{"compound": "tetragonal Cd1 Mo1 Pd1 Ti2", "space_group": "I4mm", "method": "PBEsol with the coupling to phonons", "electronic specific heat coefficient γ [mJ/(mol K²)]": 7.75}